First-principles data

non-crystalline Mo41B40W19
functional: r²SCAN
remark: a learned potential made the glass
phonon contribution to the entropy at room temperature: 2.74 k_B per atom
zero-point vibrational energy (ZPVE): 60.3 meV/atom

non-crystalline C70H30 (ρ = 2.146 g/cm³)
functional: r2SCAN+rVV10
remark: a learned potential made the glass
phonon contribution to the entropy at room temperature: 0.572 k_B per atom
zero-point vibrational energy (ZPVE): 212 meV/atom

non-crystalline 28.2Ta2O5–47.4SiO2–24.4HfO2 (mol%)
functional: r2SCAN+rVV10
remark: a learned potential made the glass
phonon contribution to the entropy at room temperature: 2.21 k_B per atom
zero-point vibrational energy (ZPVE): 82.3 meV/atom

a-Fe50Co40B10
functional: r²SCAN
remark: a learned potential made the glass; some cells are partly ordered
phonon contribution to the entropy at room temperature: 3.30 k_B per atom
zero-point vibrational energy (ZPVE): 42.4 meV/atom

non-crystalline 50HfO2–31ZrO2–19SiO2 (mol%)
functional: r2SCAN+rVV10
remark: a learned potential made the glass
phonon contribution to the entropy at room temperature: 2.23 k_B per atom
zero-point vibrational energy (ZPVE): 74.8 meV/atom

non-crystalline 32.1Ta2O5–17.2Al2O3–26.9ZrO2–23.9HfO2 (mol%)
functional: r2SCAN+rVV10
remark: a learned potential made the glass
phonon contribution to the entropy at room temperature: 2.24 k_B per atom
zero-point vibrational energy (ZPVE): 74.7 meV/atom

amorphous Si68Al32 oxynitride with 49% N
functional: r2SCAN+rVV10
remark: a learned potential made the glass
phonon contribution to the entropy at room temperature: 1.41 k_B per atom
zero-point vibrational energy (ZPVE): 104 meV/atom

non-crystalline C56Si44 (ρ = 2.352 g/cm³)
functional: r2SCAN+rVV10
remark: a learned potential made the glass
phonon contribution to the entropy at room temperature: 1.31 k_B per atom
zero-point vibrational energy (ZPVE): 102 meV/atom

non-crystalline Al0.56Hf0.44O0.688N0.688
functional: r2SCAN+rVV10
remark: a learned potential made the glass
phonon contribution to the entropy at room temperature: 2.00 k_B per atom
zero-point vibrational energy (ZPVE): 80.8 meV/atom

amorphous Mo77Si23
functional: r²SCAN
remark: a learned potential made the glass
phonon contribution to the entropy at room temperature: 3.56 k_B per atom
zero-point vibrational energy (ZPVE): 38.3 meV/atom

amorphous As39Sb16Ge8Te37
functional: r2SCAN+rVV10
remark: a learned potential made the glass
phonon contribution to the entropy at room temperature: 5.38 k_B per atom
zero-point vibrational energy (ZPVE): 22.2 meV/atom

non-crystalline Ge35Sb35Se30
functional: r2SCAN+rVV10
remark: a learned potential made the glass
phonon contribution to the entropy at room temperature: 5.04 k_B per atom
zero-point vibrational energy (ZPVE): 24.4 meV/atom

non-crystalline 50Ta2O5–35Nb2O5–15La2O3 (mol%)
functional: r2SCAN+rVV10
remark: a learned potential made the glass
phonon contribution to the entropy at room temperature: 2.50 k_B per atom
zero-point vibrational energy (ZPVE): 69.6 meV/atom

a-Fe66B17C9Co8
functional: r²SCAN
remark: a learned potential made the glass
phonon contribution to the entropy at room temperature: 2.83 k_B per atom
zero-point vibrational energy (ZPVE): 52.5 meV/atom

amorphous Sn54Zn46 oxide
functional: r2SCAN+rVV10
remark: a learned potential made the glass
phonon contribution to the entropy at room temperature: 2.56 k_B per atom
zero-point vibrational energy (ZPVE): 64.2 meV/atom

non-crystalline 33.3La2O3–53.3HfO2–13.3PbO (mol%)
functional: r2SCAN+rVV10
remark: a learned potential made the glass
phonon contribution to the entropy at room temperature: 3.01 k_B per atom
zero-point vibrational energy (ZPVE): 55.1 meV/atom